Kr (space group No. 194) was studied in HSE06+D3, where its cell volume V equals 111.2 Å³ and its number of atoms in the cell equals 2.
Within PET-MAD-S 1.6 (machine-learned potential), intermetallic Pd2Ag2Al (space group No. 139) is found to have a cell volume V of 156.2 Å³ and a number of atoms in the cell of 10.
intermetallic WRu (space group No. 123) was studied in DFT-r2SCAN, where its cell volume V equals 29.46 Å³ and its number of formula units Z equals 1.
tetragonal GeS2 (space group No. 122) was studied in DFT-PBEsol, where its cell volume V (12 atoms) equals 280.3 Å³ and its volume per atom equals 23.36 Å³.
Within DFT-r2SCAN, YSiS3 (space group No. 14) is found to have a cell volume V of 427.4 Å³ and a number of formula units Z of 4.
Within DFT-PBEsol, AgCNSe (space group Pnnm) is found to have a cell volume V of 348.8 Å³ and a number of formula units Z of 4.
Fe3Co2Pd (space group P4/mmm) was studied in DFT-PBEsol, where its cell volume V equals 70.45 Å³, its number of atoms in the cell equals 6 and its volume per atom equals 11.74 Å³.
Within DFT-r2SCAN, Sc4Ge2O (space group No. 139) is found to have a cell volume V of 253.4 Å³ and a number of formula units Z of 2.
Within DFT-PBEsol, intermetallic CaIrAg (space group No. 74) is found to have a cell volume V (12 atoms) of 226.6 Å³.
Within DFT-r2SCAN, Na2MgSnSi4O12 (space group No. 5) is found to have a cell volume V (Z = 2) of 442.0 Å³ and a volume per atom of 11.05 Å³.
strontium indium oxide (Sr9In3O2) (space group No. 164) was studied in DFT-r2SCAN, where its cell volume V equals 442.4 Å³ and its number of formula units Z equals 1.
scandium iridium oxide (Sc3IrO) (space group No. 167) was studied in DFT-PBEsol, where its cell volume V (hexagonal axes) equals 470.4 Å³ and its number of atoms in the cell equals 30.
Li4IClBr2 (space group No. 82) was studied in DFT-HSE06, where its cell volume V equals 410.0 Å³ and its number of atoms in the cell equals 16.
Within MACE-MPA-0 (machine-learned potential), hafnium tungsten nitride (Hf2W2N3) (space group No. 44) is found to have a cell volume V of 170.4 Å³ and a number of formula units Z of 2.
rutile WO2 (space group No. 136) was studied in DFT-r2SCAN, where its cell volume V equals 66.58 Å³, its number of atoms in the cell equals 6 and its volume per atom equals 11.10 Å³.
Within rev-vdW-DF2, Cr2OSCl2 (space group No. 25) is found to have a cell volume V (Z = 1) of 108.9 Å³.
cesium cadmium indium phosphide (CsCdInP2) (space group No. 12) was studied in MACE-MPA-0+D3(BJ) (machine-learned potential), where its cell volume V (Z = 4) equals 601.2 Å³ and its volume per atom equals 30.06 Å³.
Within r2SCAN+rVV10, Sr3AlO (space group Pm-3m) is found to have a cell volume V of 136.4 Å³, a number of atoms in the cell of 5 and a volume per atom of 27.28 Å³.
Within DFT-PBE, MgGeO3 (space group No. 12) is found to have a cell volume V of 226.1 Å³ and a number of atoms in the cell of 20.
intermetallic NbCo3 (space group No. 186) was studied in PBE0, where its cell volume V equals 315.6 Å³ and its number of formula units Z equals 6.
Mg2Ir3Zn (space group P63/mmc) was studied in DFT-r2SCAN, where its cell volume V (Z = 2) equals 191.9 Å³ and its volume per atom equals 15.99 Å³.
Within r2SCAN+U, sodium iron oxide (Na4FeO4) (space group No. 15) is found to have a cell volume V (Z = 4) of 493.9 Å³ and a volume per atom of 13.72 Å³.
half-Heusler ScPtSb (space group No. 216) was studied in DFT-r2SCAN, where its cell volume V (12 atoms) equals 256.8 Å³ and its volume per atom equals 21.40 Å³.
Within DFT-PBE, calcium nitride (Ca2N) (space group No. 166) is found to have a cell volume V (hexagonal axes, 9 atoms) of 216.4 Å³ and a volume per atom of 24.05 Å³.